Computed values

With WC, we obtain for zinc-blende BeS (F-43m) (+2% biaxial strain in the (110) plane) a frequency of the lowest Γ-point optical mode (negative values denote imaginary frequencies) of 535.7 cm-1.
With DFT-r2SCAN, we obtain for tetragonal LaNi4Sb2 (P42/mnm) an imaginary dielectric function ε2 (interband only) at 3 eV of 9.9 and an imaginary dielectric function ε2 (interband only) at 5 eV of 9.3.
With DFT-r2SCAN, we obtain for Hf4Co3Ir (R-3m) a Hf 5d contribution to N(EF) in states per eV per Hf atom of 0.50, a Co 3d contribution to N(EF) in states per eV per Co atom of 0.15 and an Ir 5d contribution to N(EF) in states per eV per Ir atom of 0.099.
Calculations on a Se interstitial (Se_i) in monoclinic ordered Mg0.5Zn0.5Se (Cm) with r²SCAN+rVV10 with HSE06 band edges yield a charge-state transition level (+1/+2) referenced to the VBM of 0.20 eV, a charge-state transition level (+1/+2) under the CBM of 2.80 eV, a charge-state transition level (0/+1) referenced to the VBM of 0.30 eV, a charge-state transition level (0/+1) under the CBM of 2.69 eV, a charge-state transition level (−2/0) referenced to the VBM of 2.79 eV and a charge-state transition level (−2/0) under the CBM of 0.20 eV.